Q: What does r2SCAN+U give for K$_2$Ni$_2$CoF$_9$ (P3m1)?
A: The net magnetic moment is 0.00 μB/formula unit.

Q: What does DFT (r2SCAN) give for rock-salt GaAs?
A: The total magnetic moment is 0.00 μB per formula unit.

Task: estimate the DFT (r2SCAN) result for Li5Hg6Ga (Cmmm).
Answer: magnetic moment 0.00 μB per formula unit

Q: What does DFT (r2SCAN) give for Ge$_2$SiO$_6$ (P-42$_1$m)?
A: The total spin moment is 0.00 μB per formula unit.

Task: estimate the r2SCAN+rVV10 result for Ti$_2$NbIn (P4/mmm) (remark: the magnetic order is undecided).
Answer: total spin moment per formula unit 0.00 μB

Task: estimate the HISS result for KErS2 (P63/mmc) (remark: another spin order may be lower).
Answer: magnetic moment per formula unit 3.0 μB

Task: estimate the DFT (r2SCAN) result for Lu$_4$Mn$_3$O$_{10}$ (I4/mmm) (remark: another spin order may be lower).
Answer: total magnetic moment 12.85 μB/formula unit

Q: What does r2SCAN+U give for AuCrF$_5$ (C2/c)?
A: The total magnetic moment per formula unit is 0.00 μB.

Task: estimate the hybrid DFT (HSE06) result for Gd$_3$Ga$_5$O$_{12}$ garnet (remark: other calculations of this phase find no net moment).
Answer: net magnetisation 21.0 μB per formula unit

Task: estimate the r2SCAN+rVV10 result for HgZnSe$_2$ (P-4m2).
Answer: total magnetic moment 0.00 μB per formula unit

Q: What does r2SCAN+SOC give for V$_2$CO (P4/mmm) (remark: not the ground state; doubtful)?
A: The total spin moment is 1.20 μB per formula unit.

Q: What does r2SCAN+U give for CoRhCl$_6$ (C2)?
A: The net magnetic moment is 2.0 μB/formula unit.

Task: estimate the r2SCAN+D4 result for ScHf$_2$C$_2$ (P-3m1).
Answer: total magnetic moment 0.00 μB/formula unit

Task: estimate the DFT (r2SCAN) result for Li$_6$Gd$_2$UN$_6$ (P-31m).
Answer: magnetic moment 0.00 μB per formula unit

Task: estimate the DFT (r2SCAN) result for YZrAs$_2$ (Fd-3m).
Answer: total magnetic moment 0.00 μB/formula unit

Q: What does DFT (r2SCAN) give for Pt2Mo-type MoNi$_2$ (Immm)?
A: The magnetic moment per formula unit is 0.00 μB.

Q: What does r2SCAN+rVV10 give for Hg$_2$NpO$_4$ (C2/c)?
A: The total spin moment per formula unit is 0.00 μB.

Q: What does r2SCAN+U give for CsV(SO$_4$)$_2$ (P-3) (remark: the magnetic order is undecided)?
A: The total spin moment is 2.00 μB per formula unit.

Task: estimate the DFT (r2SCAN) result for TiNbAu$_8$ (P4/m) (remark: another spin order may be lower).
Answer: magnetic moment 1.37 μB/formula unit

Task: estimate the r2SCAN+rVV10 result for V$_3$Si$_2$O$_8$ (Cmce).
Answer: total magnetic moment 0.00 μB per formula unit

Task: estimate the DFT (r2SCAN) result for V$_4$Si (C2/c).
Answer: magnetic moment 0.00 μB/formula unit

Task: estimate the DFT (r2SCAN) result for Ru$_2$Ir$_2$Co (R3m) (remark: another spin order may be lower).
Answer: magnetic moment 2.31 μB/formula unit

Q: What does DFT (r2SCAN) give for GaAl3N4 (Pm)?
A: The magnetic moment is 0.00 μB per formula unit.

Task: estimate the DFT (r2SCAN) result for La2CuSiN4 (I-4).
Answer: magnetic moment 1.00 μB per formula unit